Simulation summary

r2SCAN+rVV10 run on Y8RhGe3Te4 in R-3m finished: field gradient Vzz (Ge) = -1.20 ×10²¹ V/m², field gradient's asymmetry (Ge) = 0.70, quadrupole coupling size (Ge) = 5.70 MHz, highest NQR line (Ge) = 0.912 MHz
r2SCAN run on PtPd₂Rh in #194 finished: field gradient Vzz (Rh) = 1.50 ×10²¹ V/m², field gradient's asymmetry (Rh) = 0.00, field gradient Vzz (Pd) = 2.58 ×10²¹ V/m², field gradient's asymmetry (Pd) = 0.00, quadrupole coupling size (Pd) = 41.1 MHz, highest NQR line (Pd) = 12.3 MHz
r2SCAN run on HfNbP₃O₁₂ in #161 finished: field gradient Vzz (Hf) = 7.68 ×10²¹ V/m², field gradient's asymmetry (Hf) = 0.00, quadrupole coupling size (Hf) = 625 MHz, highest NQR line (Hf) = 134 MHz, field gradient Vzz (Nb) = 0.46 ×10²¹ V/m², field gradient's asymmetry (Nb) = 0.00
r2SCAN run on Co7Ni2Ir in C2/m finished: field gradient Vzz (Ni) = -1.12 ×10²¹ V/m², quadrupole coupling size (Ni) = 4.37 MHz, highest NQR line (Ni) = 2.19 MHz
r2SCAN run on AuIr₂La₂ in #71 finished: field gradient Vzz (La) = 9.39 ×10²¹ V/m², quadrupole coupling size (La) = 46.8 MHz, highest NQR line (La) = 9.74 MHz
r2SCAN run on Ga₆MnLa in #123 finished: field gradient Vzz (La) = 6.43 ×10²¹ V/m², field gradient's asymmetry (La) = 0.00, quadrupole coupling size (La) = 32.0 MHz, highest NQR line (La) = 6.87 MHz, field gradient Vzz (Mn) = -3.56 ×10²¹ V/m², field gradient's asymmetry (Mn) = 0.00
r2SCAN run on AlIr₄Sr₂Si₃ in #115 finished: field gradient Vzz (Sr) = 2.24 ×10²¹ V/m², field gradient's asymmetry (Sr) = 0.17, quadrupole coupling size (Sr) = 16.6 MHz, highest NQR line (Sr) = 2.75 MHz, field gradient Vzz (Al) = -0.53 ×10²¹ V/m², field gradient's asymmetry (Al) = 0.00
r2SCAN+U run on CrZnNaF₆ in #163 finished: field gradient Vzz (Na) = -0.063 ×10²¹ V/m², field gradient's asymmetry (Na) = 0.00, quadrupole coupling size (Na) = 0.158 MHz, highest NQR line (Na) = 0.079 MHz, field gradient Vzz (Zn) = 2.24 ×10²¹ V/m², field gradient's asymmetry (Zn) = 0.00
r2SCAN run on Y₂C₃O₉ in #199 finished: field gradient Vzz (Y) = 4.55 ×10²¹ V/m², field gradient's asymmetry (Y) = 0.00, field gradient Vzz (C) = 2.95 ×10²¹ V/m², field gradient's asymmetry (C) = 0.15
r2SCAN+rVV10 run on Ti₄MnS₈ in #164 finished: field gradient Vzz (Mn) = -2.63 ×10²¹ V/m², field gradient's asymmetry (Mn) = 0.00, quadrupole coupling size (Mn) = 21.0 MHz, highest NQR line (Mn) = 6.29 MHz
r2SCAN run on RhCa₃C₄ in #12 finished: field gradient Vzz (Rh) = -19.1 ×10²¹ V/m², field gradient's asymmetry (Rh) = 0.28
r2SCAN run on SrNiIr2Ga4 in R-3m finished: field gradient Vzz (Sr) = -0.68 ×10²¹ V/m², field gradient's asymmetry (Sr) = 0.00, quadrupole coupling size (Sr) = 4.99 MHz, highest NQR line (Sr) = 0.831 MHz, field gradient Vzz (Ni) = 1.11 ×10²¹ V/m², field gradient's asymmetry (Ni) = 0.00
r2SCAN run on Nb₂TaTi₅ in #8 finished: field gradient Vzz (Ta) = 14.3 ×10²¹ V/m², field gradient's asymmetry (Ta) = 0.61, quadrupole coupling size (Ta) = 1100 MHz, highest NQR line (Ta) = 226 MHz
r2SCAN run on Rh₂Mg₃Ca in #191 finished: field gradient Vzz (Rh) = -6.85 ×10²¹ V/m², field gradient's asymmetry (Rh) = 0.72
r2SCAN+U run on RhNiSr₂O₆ in #14 finished: field gradient Vzz (Sr) = 3.63 ×10²¹ V/m², field gradient's asymmetry (Sr) = 0.83, quadrupole coupling size (Sr) = 26.8 MHz, highest NQR line (Sr) = 4.21 MHz, field gradient Vzz (Ni) = -0.23 ×10²¹ V/m², field gradient's asymmetry (Ni) = 0.68
r2SCAN+rVV10 run on HgAgRbSe₂ in #12 finished: field gradient Vzz (Rb) = -3.08 ×10²¹ V/m², field gradient's asymmetry (Rb) = 0.07, quadrupole coupling size (Rb) = 9.93 MHz, highest NQR line (Rb) = 4.97 MHz, field gradient Vzz (Ag) = 12.9 ×10²¹ V/m², field gradient's asymmetry (Ag) = 0.09
r2SCAN run on VCoIr2 in P4/mmm finished: field gradient Vzz (V) = -1.82 ×10²¹ V/m², field gradient's asymmetry (V) = 0.00, quadrupole coupling size (V) = 2.29 MHz, highest NQR line (V) = 0.491 MHz, field gradient Vzz (Co) = -3.19 ×10²¹ V/m², field gradient's asymmetry (Co) = 0.00
r2SCAN run on Pt₉Sc₂Sb in #123 finished: field gradient Vzz (Sc) = 0.01 ×10²¹ V/m², field gradient Vzz (Sb) = 4.07 ×10²¹ V/m², field gradient's asymmetry (Sb) = 0.00, quadrupole coupling size (Sb) = 53.4 MHz, highest NQR line (Sb) = 16.0 MHz
r2SCAN run on ordered Hf₀.₅Zr₀.₁₂₅Ti₀.₃₇₅ in #25 finished: field gradient Vzz (Zr) = 2.42 ×10²¹ V/m², field gradient's asymmetry (Zr) = 0.26, quadrupole coupling size (Zr) = 10.3 MHz, highest NQR line (Zr) = 3.04 MHz
r2SCAN+rVV10 run on CeNa₂SbTe₄ in #10 finished: field gradient Vzz (Sb) = 2.47 ×10²¹ V/m², field gradient's asymmetry (Sb) = 0.64, quadrupole coupling size (Sb) = 32.4 MHz, highest NQR line (Sb) = 9.11 MHz
r2SCAN run on Tl₆PoO₁₂ in #148 finished: field gradient Vzz (Tl) = -27.0 ×10²¹ V/m², field gradient's asymmetry (Tl) = 0.41, field gradient Vzz (Po) = 4.66 ×10²¹ V/m², field gradient's asymmetry (Po) = 0.00
r2SCAN+rVV10 run on C₈H₄BrN₂OTl in #14 finished: field gradient Vzz (Tl) = 11.3 ×10²¹ V/m², field gradient's asymmetry (Tl) = 0.66, field gradient Vzz (O) = 19.9 ×10²¹ V/m², field gradient's asymmetry (O) = 0.73, quadrupole coupling size (O) = 12.3 MHz, highest NQR line (O) = 3.41 MHz
r2SCAN run on Ga₃Au₄La₂Si in #115 finished: field gradient Vzz (La) = 3.67 ×10²¹ V/m², field gradient's asymmetry (La) = 0.62, quadrupole coupling size (La) = 18.3 MHz, highest NQR line (La) = 3.76 MHz, field gradient Vzz (Si) = -2.41 ×10²¹ V/m², field gradient's asymmetry (Si) = 0.00
r2SCAN run on NaCdIn2(PO4)3 in C2/c finished: field gradient Vzz (Na) = 1.71 ×10²¹ V/m², field gradient's asymmetry (Na) = 0.31, quadrupole coupling size (Na) = 4.30 MHz, highest NQR line (Na) = 2.18 MHz, field gradient Vzz (Cd) = -5.68 ×10²¹ V/m², field gradient's asymmetry (Cd) = 0.75